Crystal & Symmetry & Functional & Result \\
\hline
NaLi3Sb2Nb2O12 & R3 & PBE & cell volume V (hexagonal axes, 60 atoms) 668.9 Å³ \\
triclinic La8LuSc7O24 & P-1 & HSE06 & cell volume V (Z = 1) 537.2 Å³; volume per atom 13.43 Å³ \\
Ta2S5 & I4/mmm & PBEsol & cell volume V 467.6 Å³; number of atoms in the cell 14 \\
tetragonal ordered W0.375Mo0.625 & P-4m2 & r2SCAN & cell volume V 126.0 Å³; number of atoms in the cell 8 \\